DFT results

compound	space group	case	theory	isomer shift against a source in SmPd3 (Gd) [mm/s]	quadrupole coupling (Gd) [mm/s]	field gradient Vzz (Gd) [×10²¹ V/m²]	field gradient's asymmetry (Gd)
BiGdO$_{2}$Br$_{2}$	P4mm	Mössbauer hyperfine parameters of 155Gd	r2SCAN+rVV10	0.52	5.67	12.9	0.00